Simulation summary

Task: estimate the HSE06 result for YHfIrO₆ [P3̄1c, #163].
Answer: theoretical VBM–CBM gap 1.5 eV

Q: What does HSE06 give for Na₂MnGaF₈ [Cmmm, #65]?
A: The theoretical VBM–CBM gap is 4.1 eV.

Task: estimate the B3PW91 result for C₂H₈ZnN₂O₄Te₂ [P2₁/c, #14] (under 8 GPa).
Answer: theoretical VBM–CBM gap 3.3 eV

Q: What does PBEsol+DMFT give for Fe9Co2Ni [P4/mmm]?
A: The theoretical VBM–CBM gap is 0.0 eV.

Q: What does HSE06 give for Cs₃Ac₂NpSe₆ [C2/m, #12]?
A: The theoretical VBM–CBM gap is 2.3 eV.

Q: What does HSE06 give for Mo₆RuCu [Pm3̄, #200]?
A: The theoretical VBM–CBM gap is 0.0 eV.

Q: What does v2-sregTM give for GeAs₄STe₆ [P3̄m1, #164]?
A: The theoretical VBM–CBM gap is 0.4 eV.

Task: estimate the r2SCAN result for Cs2SnCl4Br2 [I4/mmm].
Answer: theoretical VBM–CBM gap 2.5 eV

Task: estimate the evGW0@r2SCAN result for Rb₂NaP [P6₃/mmc, #194].
Answer: theoretical VBM–CBM gap 1.0 eV

Task: estimate the HSE06 result for K₄TlNp₃Se₈ [R3̄m, #166].
Answer: theoretical VBM–CBM gap 0.0 eV

Q: What does HSE06 give for SrPdSb [P6₃/mmc, #194]?
A: The theoretical VBM–CBM gap is 0.0 eV.

Q: What does HSE06 give for Li₄ZnSe₃ [Cc, #9]?
A: The theoretical VBM–CBM gap is 3.0 eV.

Q: What does MS0 give for Ca₄PI₅ [C2/m, #12]?
A: The theoretical VBM–CBM gap is 2.7 eV.

Task: estimate the BEEF-vdW result for Nb2CSe2 [R-3m].
Answer: theoretical VBM–CBM gap 0.0 eV

Q: What does r2SCAN give for RbAc₂IrO₆(O₂) [P2/m, #10]?
A: The theoretical VBM–CBM gap is 0.0 eV.

Q: What does r2SCAN+SOC give for CdScAu [P-62m]?
A: The theoretical VBM–CBM gap is 0.0 eV.